Calculated properties

cubic CoSbS (cobalt sulfoantimonide) (P213)
functional: AMSET without the carriers' screening of phonons (r2SCAN's bands fitted to HSE06's, with spin-orbit coupling)
share of polar phonons in the pure crystal's scattering of electrons at 600 K: 93 %
ratio of the best axis's peak power factor with electrons at 600 K by AMSET to the worst axis's at that doping: 1.0
peak power factor with electrons at 600 K by AMSET along the best axis: 80.2 μW/(cm K²)
conductivity with 10¹⁹ electrons per cm³ at 600 K by AMSET: 28 S/cm
mobility with 10¹⁹ electrons per cm³ at 600 K by AMSET: 18 cm²/(V s)

orthorhombic BaMnAl4 (Pmma)
functional: r2SCAN
nearest neighbours (Mn–Al): 2.45 Å
nearest neighbours (Ba–Mn): 3.35 Å